Computed values

HgPb3Se2Te2 in Cmmm, +2.4% biaxial strain in the (010) plane
functional: GGA-PBEsol
half-trace of the in-plane stress tensor (compression negative): 2.645 GPa